Q: What does r²SCAN with HSE06 band edges give for an O_N center in layered hexagonal MoMgN2 (remark: further charges may be stable)?
A: The unpaired-electron count n_unp at a net charge of +1 is 0.00 and the unpaired-electron count n_unp at a net charge of 0 is 1.